DFT results

| Crystal | Symmetry | Method | Result |
|---|---|---|---|
| B1 In3 P4 | #215 | PET-OMAD-S (machine-learned potential) | volume of the conventional unit cell 169.3 Å³; number of formula units Z 1 |
| Ga3 In3 P4 Sb2 | #8 | PET-MAD-S 1.6 (machine-learned potential) | volume of the conventional unit cell 612.1 Å³; number of formula units Z 2; volume per atom 25.51 Å³ |